First-principles data

We ran MS-PBEl on β1-trinickel silicide and found that its unit cell volume (4 atoms) is 41.51 Å³ and its volume per atom is 10.38 Å³.

When SrMgMnF6 (space group P-31c) is calculated with PBE+U, the unit cell volume (Z = 2) is 270.0 Å³ and the volume per atom is 15.00 Å³.

We ran DFT-PBEsol on ZrSnS<sub>4</sub> (space group Imma) and found that its unit cell volume is 554.9 Å³, its number of formula units Z is 4 and its volume per atom is 23.12 Å³.

When CsHg2MnCl8 (space group P-1) is calculated with r2SCAN+U+rVV10, the unit cell volume is 336.6 Å³ and the number of atoms in the cell is 12.

When SiGe<sub>3</sub>O<sub>8</sub> (space group P1) is calculated with DFT-r2SCAN, the unit cell volume is 190.0 Å³, the number of formula units Z is 1 and the volume per atom is 15.83 Å³.

We ran DFT-r2SCAN on Mg<sub>2</sub>Zr<sub>3</sub>O<sub>8</sub> (space group C2/m) and found that its unit cell volume (Z = 2) is 336.5 Å³.

When EuOs4Sb12 (space group Im-3) is calculated with r2SCANh, the unit cell volume (Z = 2) is 812.6 Å³ and the volume per atom is 23.90 Å³.

When Y<sub>2</sub>TiCu<sub>6</sub> (space group P6/mmm) is calculated with r2SCAN+D3(BJ)-ATM+SOC, the unit cell volume (9 atoms) is 145.7 Å³.